With HSE06, we obtain for the rubidium potassium cadmium chloride Rb3KCdCl6 (space group No. 167) a computed minimum direct energy gap of 5.65 eV and a computed band-gap energy (incl. SOC) of 5.54 eV.
Calculations on AgCu2TeO6 (space group C2/c) with HSE06 yield a computed minimum direct energy gap of 1.79 eV and a computed band-gap energy (incl. SOC) of 1.75 eV.
Calculations on the thorium iron antimonide ThFe4Sb12 (space group No. 204) with PBEsol yield a computed minimum direct energy gap of 0.75 eV.
With HSE06, we obtain for the barium praseodymium indium selenide Ba2PrInSe5 (space group No. 36) (remark: 4f levels left out) a computed minimum direct energy gap of 1.90 eV.
With r2SCAN, we obtain for Zn2In2NbN5 (space group P21) a computed minimum direct energy gap of 1.40 eV.
With HSEsol, we obtain for cubic spinel Ge3N4 a computed minimum direct energy gap of 3.51 eV.
Calculations on Cs2Li2SiO4 (space group P-1) with HSE06 yield a computed minimum direct energy gap of 5.69 eV.
With r²SCAN+rVV10, we obtain for C17H15IN2O (space group No. 5) a computed minimum direct energy gap of 3.14 eV and a computed band-gap energy (incl. SOC) of 3.09 eV.
Calculations on Ba4SbAsO (space group I4mm) with GW (G0W0@r²SCAN) yield a computed minimum direct energy gap of 1.54 eV, a QP weight at the VBM of 0.76, a quasiparticle weight at the conduction band minimum of 0.78, a computed band-gap energy (incl. SOC) of 1.41 eV and a computed spin-orbit-corrected direct band-gap energy of 1.41 eV.
Calculations on Ba2ZnV2O8 (space group P21/c) with HSE06 yield a computed minimum direct energy gap of 5.16 eV and a computed band-gap energy (incl. SOC) of 5.15 eV.
Calculations on the sodium plutonium chloride NaPuCl4 (space group No. 123) with HSE06 yield a computed minimum direct energy gap of 3.30 eV.
Calculations on BaFe2F7 (space group P21/c) with HSE06 yield a computed minimum direct energy gap of 3.71 eV.